Ca-Ni-Pt-Ag compound Ca₄NiPt₄Ag in Pmmm / r2SCAN / energy above the lowest-energy combination of other phases: 22 meV atom⁻¹
cesium magnesium hydride Cs₂MgH₄ in C2/m / r2SCAN+rVV10 / energy above the lowest-energy combination of other phases: 33 meV atom⁻¹
SnBrF3 in P4/mmm / rev-vdW-DF2 / energy above the lowest-energy combination of other phases: 37 meV atom⁻¹